NaSi$_2$N$_3$ (space group #36); r²SCAN with independent particles and G0W0's gap, at long wavelengths; long-wavelength birefringence in the independent-particle approximation 0.047; independent-particle refractive index in the long-wavelength limit 1.88
Pb2TiO4 (space group P42/mbc); r²SCAN with independent particles and HSE06's gap, at long wavelengths; long-wavelength birefringence in the independent-particle approximation 0.030; independent-particle refractive index in the long-wavelength limit 2.36
Cu$_4$Ge$_2$HI$_4$Cl (space group #164); r²SCAN with independent particles and HSE06's gap, at long wavelengths; long-wavelength birefringence in the independent-particle approximation 0.182; independent-particle refractive index in the long-wavelength limit 2.49
MnTiO$_3$ (manganese(II) titanate) (space group #62); r²SCAN+U with independent particles and r²SCAN+U's gap, at long wavelengths; long-wavelength birefringence in the independent-particle approximation 0.051; independent-particle refractive index in the long-wavelength limit 2.51 [expt.: MnTiO3 (pyrophanite): refractive index 2.48 (at 589 nm, anisotropic crystal); MnTiO3 (pyrophanite, R-3): size of the birefringence 0.27 (at 589 nm)]